Calculations on TiPd2 in I4/mmm (at 20 GPa) with OFR2 yield a V/N of 13.7 Å^3/atom.

Calculations on PaIBr3 in C2/m with r2SCAN+rVV10 yield an electron m* (∥ b) of 4.3 m₀.

Calculations on CdMgPbCl6 in P-31c with r2SCAN shifted to the HSE06 gap + SOC yield a refractive index perpendicular to the c axis at 589 nm of 1.97 and an index of refraction for c-polarized light (589 nm) of 1.96.

Calculations on a beryllium atom occupying a boron lattice site (Be_B) in YAB (YAl3B4O12) in R32 (9e position (0.56, 0, 0.5), grown under conditions most conducive to this defect) with r2SCAN with HSE06 band edges (remark: further charges may be stable) yield a charge-state 0 formation energy (EF at the VB maximum) of 2.35 eV and a charge-state -1 formation energy (EF at the VB maximum) of 4.08 eV.

With r²SCAN, we obtain for Pd2AgS3 in P-3m1 a K0 of 68 GPa.

Calculations on Pd3Ir5Mn4 in P4mm with r²SCAN yield a largest atom-resolved magnetic moment of 3.87 μ_B, a saturation magnetic polarisation Js of 0.00 T, a magnitude of the spin polarisation of the Fermi-level density of states of 0.00 % and a ferromagnetic stabilization energy relative to the lowest competing magnetic order of -262 meV per magnetic atom.

Calculations on PtAgO2 in P2/m with r²SCAN yield a K0 of 141 GPa.

Calculations on MnMoCo6Ga4 in I4/mmm with PBEsol yield a V/N of 11.8 Å^3/atom.

Calculations on GeNb3C3Sn in Pmm2 (ε_biax = +1% in the (001) plane) with HSE12s yield a theoretical Eg of 0.00 eV.

With r²SCAN, we obtain for TiCs2F6 in P-3m1 an effective mass of holes in the a–b plane of 23 m₀.

Calculations on GaInB2As3Sb in Cm with r2SCAN+SOC yield a DOS near EF (about ±0.2 eV) of 0.035 states/eV per atom.

Calculations on Rh5Mg4Y in P4/mmm with r²SCAN yield an electric field gradient (EFG) Vzz at yttrium nuclei of -4.20 ×10²¹ V/m² and an asymmetry parameter η of the Y EFG tensor of 0.00.